Calculated properties

lithium iodide (P63mc) by PBEsol => lowest optical phonon at the zone centre (negative if imaginary) 29.07 cm⁻¹
SnCuO2 (P4mm), atomically thin sheet, layer count 1 by SevenNet-0 (machine-learned potential) (remark: doubtful: it includes the strain energy of another functional's geometry) => formation energy -0.89 eV per atom
LiSrP (P63/mmc) by r2SCAN => electronic permittivity 6.98
Pb2MoO5 (C2/m) by r2SCAN => electron effective mass 1.09 electron masses
tetradymite-type Sb2SeTe2, atomically thin sheet, N = 2 layers by PBEsol+D3 => surface ionization energy 4.63 eV
BaY2Se4 (C2/m) by HSEsol => volume 31.8 Å³ per atom
PbSnS2 (R-3m) by SevenNet-0 (machine-learned potential) => volume 26.1 Å³ per atom
1H-CaAlSi by r2SCAN+rVV10 => volume 22.1 Å³ per atom
Ba3ZrTi2O9 (Pmm2), at 10 GPa by PBEsol (remark: doubtful) => hole mass (harmonic mean over directions) 1.218 m_e
CrVO4-type PVO4 by revTPSS (remark: not the ground state; doubtful: it includes the strain energy of another functional's geometry) => formation energy -2.23 eV per atom
LaScSb (I4/mmm) by r2SCAN+rVV10 => lead of parallel spins over the best other order 5.6 meV per magnetic atom
MgV8O9 (Pmmn) by r2SCAN => density 5.45 g/cm³
sodium aurate (C2/m) by r2SCAN+rVV10 => density 8.03 g/cm³, cohesive energy 3.58 eV/atom
palladium dioxide (P-3m1) by r2SCAN => volume 11.8 Å³ per atom
Mn4ThN4 (I4/m) by r2SCAN+rVV10 => volume 11.7 Å³ per atom
rock-salt niobium carbide, biaxial ε∥ = -1.6%, (001) plane by revPBE => density of states within about 0.2 eV of the Fermi level 0.362 states/eV per atom, mean Fermi velocity 8.121 10⁵ m/s, energy relative to the unstrained cell 13.43 meV/atom, mean in-plane stress, positive in tension -12.23 GPa